PET-OMAD-S (machine-learned potential) predicts that antiperovskite Ni3InN has a v_L (polycrystal) of 5.609 km/s, an aggregate shear-wave velocity V_S of 2.751 km/s and a Θ_D (elastic) of 411.6 K. PET-OMAD-S (machine-learned potential) gives fluorite-type SrCl2 (at 1.5 GPa) a v_L (polycrystal) of 4.494 km/s, an aggregate shear-wave velocity V_S of 2.218 km/s and a Θ_D (elastic) of 248.8 K. When SrCl2 (fluorite, Fm-3m) at ambient pressure is measured, the longitudinal speed of sound is 4.152 km/s (single crystal, 300 K, isotropic Hill average from single-crystal elastic constants, ultrasonic pulse), the transverse speed of sound is 2.173 km/s (single crystal, 298 K, isotropic Hill average from single-crystal elastic constants, Brillouin scattering) and the Debye temperature is 236.7 K (single crystal, 298 K, from elastic constants, isotropic Hill average from single-crystal elastic constants, Brillouin scattering). PBEsol gives zinc-blende HgTe (at 6 GPa) a v_L (polycrystal) of 3.123 km/s, an aggregate shear-wave velocity V_S of 1.116 km/s and a Θ_D (elastic) of 120.1 K. In the lab, HgTe (F-43m) at ambient pressure shows a longitudinal speed of sound of 2.76 km/s (298 K) and a Debye temperature of 147.5 K. PBEsol gives Be1 Hg1 S2 [R3m, No. 160] (under uniaxial strain of +1.2% in the [0001] direction) a v_L (polycrystal) of 4.287 km/s, an aggregate shear-wave velocity V_S of 2.246 km/s and a Θ_D (elastic) of 279.0 K. PET-OMAD-S (machine-learned potential) predicts that B6 Ca1 [Pm-3m, No. 221] has a v_L (polycrystal) of 9.842 km/s, an aggregate shear-wave velocity V_S of 5.447 km/s and a Θ_D (elastic) of 837.2 K. When it is measured, the Debye temperature is 1085 K. PBEsol predicts that Al1 C2 In1 Ti6 [Fm-3m, No. 225] has a v_L (polycrystal) of 7.637 km/s, an aggregate shear-wave velocity V_S of 4.513 km/s and a Θ_D (elastic) of 610.4 K. PET-OMAD-S (machine-learned potential) gives B3 In1 P4 [P-43m, No. 215] a v_L (polycrystal) of 7.552 km/s, an aggregate shear-wave velocity V_S of 4.285 km/s and a Θ_D (elastic) of 580.1 K. PBEsol gives half-Heusler LiCdN a v_L (polycrystal) of 4.815 km/s, an aggregate shear-wave velocity V_S of 2.240 km/s and a Θ_D (elastic) of 323.9 K.